{"compound": "Rh2Ir2Pt", "space_group": "P-3m1", "method": "r2SCAN meta-GGA", "plasma frequency [eV]": 7.49, "rms Fermi velocity [×10⁵ m/s]": 4.50, "resistivity times mean free path [×10⁻¹⁶ Ω m²]": 4.33, "lowest plasma frequency [eV]": 6.39, "highest plasma frequency [eV]": 7.98, "resistivity times mean free path along best axis [×10⁻¹⁶ Ω m²]": 3.98}
{"compound": "LaCuGa", "space_group": "P6₃/mmc, no. 194", "method": "r2SCAN meta-GGA", "plasma frequency [eV]": 3.70, "rms Fermi velocity [×10⁵ m/s]": 3.87, "resistivity times mean free path [×10⁻¹⁶ Ω m²]": 16.2, "lowest plasma frequency [eV]": 3.42, "highest plasma frequency [eV]": 3.83, "resistivity times mean free path along best axis [×10⁻¹⁶ Ω m²]": 15.7}